Computed values

DFT-LDA run on CuSiAsS (space group R3m) finished: volume of the unit cell (hexagonal axes) = 221.6 Å³, number of formula units Z = 3, volume per atom = 18.47 Å³
vdW-DF2 run on W₄SO₇ (space group R3) finished: volume of the unit cell (hexagonal axes) = 461.9 Å³, number of atoms in the cell = 36